First-principles data

Within r²SCAN, GaZn2Ni3 (P-3m1) is found to have a mean Bader effective charge QB of Ni of -0.27 e, a mean Bader effective charge QB of Zn of 0.26 e and a mean Bader effective charge QB of Ga of 0.30 e.

NpY3K4Se8 (R-3m) was studied in r2SCAN+rVV10, where its mean Bader effective charge QB of K equals 0.80 e, its mean Bader effective charge QB of Y equals 1.98 e, its mean Bader effective charge QB of Np equals 1.80 e and its mean Bader effective charge QB of Se equals -1.36 e.

Within r2SCAN+rVV10, KPbTaSe4 (P21/m) is found to have a mean Bader effective charge QB of K of 0.84 e, a mean Bader effective charge QB of Pb of 1.03 e, a mean Bader effective charge QB of Ta of 1.81 e and a mean Bader effective charge QB of Se of -0.92 e.

Within r²SCAN, Ni2Pd4Cu3 (C2/m) is found to have a mean Bader effective charge QB of Ni of 0.18 e, a mean Bader effective charge QB of Pd of -0.25 e and a mean Bader effective charge QB of Cu of 0.21 e.

Pd9Fe2Ti (P4/mmm) was studied in r²SCAN, where its mean Bader effective charge QB of Ti equals 1.60 e, its mean Bader effective charge QB of Fe equals 0.84 e and its mean Bader effective charge QB of Pd equals -0.36 e.

Co4EuCeSi4 (P4/mmm) was studied in r²SCAN, where its mean Bader effective charge QB of Ce equals 1.54 e, its mean Bader effective charge QB of Eu equals 1.39 e, its mean Bader effective charge QB of Co equals -0.57 e and its mean Bader effective charge QB of Si equals -0.16 e.

Within r²SCAN, Re4ThSi2 (Pnnm) is found to have a mean Bader effective charge QB of Th of 1.85 e, a mean Bader effective charge QB of Re of -0.34 e and a mean Bader effective charge QB of Si of -0.24 e.

Within r2SCAN+rVV10, tungsten disulfide (WS2) (P-6m2) is found to have a mean Bader effective charge QB of W of 1.46 e and a mean Bader effective charge QB of S of -0.73 e.

Mn2BiSe4 (Cmcm) was studied in r²SCAN, where its mean Bader effective charge QB of Bi equals 1.17 e, its mean Bader effective charge QB of Mn equals 1.20 e and its mean Bader effective charge QB of Se equals -0.89 e.

Within r²SCAN, Pd4La3Ge2Si2 (Immm) is found to have a mean Bader effective charge QB of La of 1.60 e, a mean Bader effective charge QB of Pd of -0.84 e, a mean Bader effective charge QB of Ge of -0.16 e and a mean Bader effective charge QB of Si of -0.56 e.

Within r²SCAN, Co2LaBC (Cmcm) is found to have a mean Bader effective charge QB of La of 1.60 e, a mean Bader effective charge QB of Co of 0.11 e, a mean Bader effective charge QB of B of -0.66 e and a mean Bader effective charge QB of C of -1.16 e.

Within r²SCAN, CuIrK2H6 (P-3m1) is found to have a mean Bader effective charge QB of K of 0.82 e, a mean Bader effective charge QB of Ir of 0.05 e, a mean Bader effective charge QB of Cu of 0.35 e and a mean Bader effective charge QB of H of -0.34 e.

Within r²SCAN, Hf4GeP7 (Pm) is found to have a mean Bader effective charge QB of Hf of 1.82 e, a mean Bader effective charge QB of Ge of -0.21 e and a mean Bader effective charge QB of P of -1.01 e.

Co2La2Br (P-6m2) was studied in r²SCAN, where its mean Bader effective charge QB of La equals 1.35 e, its mean Bader effective charge QB of Co equals -0.92 e and its mean Bader effective charge QB of Br equals -0.86 e.

Sr2Zn3In4Sn (P-4m2) was studied in r²SCAN, where its mean Bader effective charge QB of Sr equals 1.39 e, its mean Bader effective charge QB of Zn equals -0.35 e, its mean Bader effective charge QB of In equals -0.34 e and its mean Bader effective charge QB of Sn equals -0.38 e.

Within r²SCAN, CrVP4 (Cm) is found to have a mean Bader effective charge QB of V of 1.20 e, a mean Bader effective charge QB of Cr of 0.91 e and a mean Bader effective charge QB of P of -0.53 e.

Rh2MgSi2 (I4/mmm) was studied in r²SCAN, where its mean Bader effective charge QB of Mg equals 1.66 e, its mean Bader effective charge QB of Rh equals -1.24 e and its mean Bader effective charge QB of Si equals 0.41 e.

Rh3ZrHf2 (P4/mmm) was studied in r²SCAN, where its mean Bader effective charge QB of Hf equals 1.63 e, its mean Bader effective charge QB of Zr equals 1.45 e and its mean Bader effective charge QB of Rh equals -1.57 e.

Al4CoFe3 (P4/mmm) was studied in r²SCAN, where its mean Bader effective charge QB of Fe equals -1.42 e, its mean Bader effective charge QB of Co equals -2.25 e and its mean Bader effective charge QB of Al equals 1.63 e.

Within r²SCAN, Hf3Zr3RhBi2 (P-62m) is found to have a mean Bader effective charge QB of Hf of 0.99 e, a mean Bader effective charge QB of Zr of 1.00 e, a mean Bader effective charge QB of Rh of -2.61 e and a mean Bader effective charge QB of Bi of -1.69 e.

Within r²SCAN, WTi8Sb2 (Immm) is found to have a mean Bader effective charge QB of Ti of 0.80 e, a mean Bader effective charge QB of W of -2.57 e and a mean Bader effective charge QB of Sb of -1.91 e.

Within r²SCAN, Ag3RuY10 (P63/mmc) is found to have a mean Bader effective charge QB of Ru of -3.07 e and a mean Bader effective charge QB of Ag of -2.04 e.

Within r²SCAN, NaCuF2 (R-3m) is found to have a mean Bader effective charge QB of Na of 0.90 e, a mean Bader effective charge QB of Cu of 0.66 e and a mean Bader effective charge QB of F of -0.78 e.

Within r2SCAN+U, VCeF6 (C2/m) is found to have a mean Bader effective charge QB of Ce of 2.39 e, a mean Bader effective charge QB of V of 2.16 e and a mean Bader effective charge QB of F of -0.76 e.

Within r²SCAN, RuMnSc (Imma) is found to have a mean Bader effective charge QB of Sc of 1.52 e, a mean Bader effective charge QB of Mn of -0.09 e and a mean Bader effective charge QB of Ru of -1.43 e.